Computed values

According to DFT-PBEsol, Y₃LuB₄ (space group Cm) has a conventional cell volume of 277.5 Å³, a number of atoms in the cell of 16 and a volume per atom of 17.34 Å³.
According to r²SCAN+rVV10, SiGe₃ (space group P-4m2) has a unit cell volume of 87.41 Å³ and a number of formula units Z of 1.
At the HISS+SOC level, Sr2Zn3CdO6 (space group C2) shows a unit cell volume of 308.2 Å³ and a number of atoms in the cell of 24.
According to RPBE, fcc Ca (space group Fm-3m) has a cell volume V (4 atoms) of 169.3 Å³ and a volume per atom of 42.33 Å³.